CaHg3F8 (Pm-3m)
functional: r2SCAN
volume of the unit cell (Z = 1): 169.9 Å³

Zn2SbBr (R-3m)
functional: r2SCAN
volume of the unit cell (hexagonal axes, Z = 3): 282.8 Å³
volume per atom: 23.57 Å³

CaTiO3 (Imma)
functional: MACE-MPA-0 (machine-learned potential)
volume of the unit cell (Z = 4): 230.4 Å³

NiAu2GeO4 (P2/m)
functional: r2SCAN+U
volume of the unit cell: 95.36 Å³
number of atoms in the cell: 8

TiIrP (P-62m)
functional: LDA
volume of the unit cell: 121.2 Å³
number of formula units Z: 3

KAuO2 (P21/c)
functional: r2SCAN
volume of the unit cell (Z = 2): 128.6 Å³

YAsS (Pnma)
functional: r2SCAN
volume of the unit cell: 249.8 Å³
number of formula units Z: 4

NiAgCu2 (Pmm2)
functional: PBEsol
volume of the unit cell (4 atoms): 49.97 Å³